ZnSnO3 (zinc tin oxide) in R32 was studied in LDA, where its volume of the unit cell (hexagonal axes, 30 atoms) equals 335.6 Å³.

Within r2SCAN+D3(BJ), AgAlTe2 in I-42d is found to have a unit cell volume of 481.6 Å³ and a number of formula units Z of 4.

CsRbS2H2 in I4/m was studied in r2SCAN+rVV10, where its unit cell volume equals 571.2 Å³ and its number of atoms in the cell equals 24.

Ce2PbC2 (cerium lead carbide) in C2/c was studied in r²SCAN, where its unit cell volume (Z = 4) equals 438.6 Å³.

InOF in Pbcm was studied in r²SCAN, where its volume of the conventional unit cell (12 atoms) equals 150.7 Å³.

Within LAK, MgHfIr2 in Fm-3m is found to have a unit-cell volume of 260.2 Å³ and a number of atoms in the cell of 16.

Within AM05, Pb4CGe3 in P-4m2 is found to have a unit-cell volume (Z = 1) of 228.1 Å³.

CoB (cobalt boride) in Pnma was studied in BEEF-vdW, where its volume of the unit cell equals 62.16 Å³ and its number of formula units Z equals 4.

Within r²SCAN, MgB2O4 in I-4 is found to have a cell volume (14 atoms) of 115.6 Å³.

Within SevenNet-0 (machine-learned potential), In2Al3GaN6 in P1 is found to have a cell volume of 148.2 Å³ and a number of formula units Z of 1.

Within rev-vdW-DF2, CuRhS2 (copper rhodium sulfide) in R-3m is found to have a unit cell volume (hexagonal axes) of 218.5 Å³, a number of formula units Z of 3 and a volume per atom of 18.21 Å³.

Within PET-OMat-S (machine-learned potential), Co5Ni2Si2Ge2 in P3m1 is found to have a cell volume of 129.5 Å³ and a number of formula units Z of 1.

Fe2Se3O9 in P63/m was studied in vdW-DF3-opt2, where its cell volume V equals 391.7 Å³, its number of atoms in the cell equals 28 and its volume per atom equals 13.99 Å³.

La3GaTe6 (lanthanum gallium telluride) in Cmc21 was studied in r²SCAN, where its unit-cell volume equals 1461 Å³ and its number of formula units Z equals 4.

Within HSE, Al2TaC2 (aluminum tantalum carbide) in Immm is found to have a unit cell volume of 118.2 Å³, a number of atoms in the cell of 10 and a volume per atom of 11.82 Å³.

Within r2SCAN+rVV10, MoSbS4 in P21/c is found to have a volume of the conventional unit cell (Z = 8) of 1082 Å³.